spinel CdAl2Se4
functional: a model fitted to full electron-phonon transport (PBEsol, on bands fitted to HSE06's)
best power factor with electrons, as a mean over directions, by a model fitted to full matrix elements: 5.3 μW/(cm K²)